## ordered Cd0.6Hg0.4S0.8Te0.2 (No. 44)
PET-OMat-S (machine-learned potential) results
volume of the unit cell: 566.6 Å³
number of atoms in the cell: 20

## D022 ZrAl3 (I4/mmm)
SevenNet-0 (machine-learned potential) results
volume of the unit cell: 141.5 Å³
number of atoms in the cell: 8
volume per atom: 17.69 Å³

## lanthanum pentaphosphide (No. 11)
r2SCAN meta-GGA results
volume of the unit cell (Z = 4): 524.2 Å³

## SiGeCO6 (No. 3)
GGA-PBEsol results
volume of the unit cell: 110.2 Å³
number of formula units Z: 1

## La2NiAlO6 (No. 148)
GGA-PBEsol results
volume of the unit cell (hexagonal axes, 30 atoms): 328.4 Å³

## CrCoNi3 (No. 11)
r2SCAN meta-GGA results
volume of the unit cell (10 atoms): 110.1 Å³

## ordered HgSe0.5Te0.5 (No. 160)
PBEsol+D3(BJ) results
volume of the unit cell (hexagonal axes, 12 atoms): 368.3 Å³

## VPd5Pt4 (No. 12)
r2SCAN meta-GGA results
volume of the unit cell (Z = 2): 297.6 Å³

## Ag2Sb (R-3m)
GGA-PBEsol results
volume of the unit cell (hexagonal axes, 9 atoms): 179.3 Å³

## Cr3Al (No. 223)
r2SCAN meta-GGA results
volume of the unit cell (8 atoms): 94.96 Å³

## body-centered tetragonal indium
GGA-PBE results
volume of the unit cell (2 atoms): 54.87 Å³

## cadmium iodide (No. 166)
PET-OMat-S+D3(BJ) (machine-learned potential) results
volume of the unit cell (hexagonal axes, Z = 15): 1608 Å³

## CoTaMo4 (Cmmm)
GGA-PBEsol results
volume of the unit cell: 180.0 Å³
number of formula units Z: 2
volume per atom: 15.00 Å³

## VWC (No. 33)
r2SCAN meta-GGA results
volume of the unit cell: 139.6 Å³
number of atoms in the cell: 12

## tetragonal tungsten disilicide
revPBE results
volume of the unit cell (6 atoms): 82.80 Å³
volume per atom: 13.80 Å³

## TbCrB4 (No. 55)
r2SCAN meta-GGA results
volume of the unit cell (Z = 4): 237.6 Å³

## iron(III) telluride (No. 148)
r2SCAN meta-GGA results
remark: doubtful
volume of the unit cell (hexagonal axes, 30 atoms): 677.5 Å³

## In2SrCl2Br2 (No. 12)
rVV10 results
volume of the unit cell (14 atoms): 466.5 Å³

## CuScSe2 (No. 156)
HSEsol results
volume of the unit cell: 81.94 Å³
number of atoms in the cell: 4

## Cd4SeS2Te (No. 8)
PET-OMAD-S+D3(BJ) (machine-learned potential) results
volume of the unit cell: 429.6 Å³
number of formula units Z: 2
volume per atom: 26.85 Å³

## HgZnO2 (No. 122)
PET-OMat-S (machine-learned potential) results
volume of the unit cell: 242.1 Å³
number of formula units Z: 4

## K3ScSi2O7 (P63/mmc)
r2SCAN meta-GGA results
volume of the unit cell (Z = 2): 374.7 Å³
volume per atom: 14.41 Å³

## ordered LaSb0.8P0.2 (No. 160)
r2SCAN+rVV10 results
volume of the unit cell (hexagonal axes): 3991 Å³
number of atoms in the cell: 120

## Sc2TiIr5B2 (No. 127)
GGA-PBEsol results
volume of the unit cell: 268.0 Å³
number of atoms in the cell: 20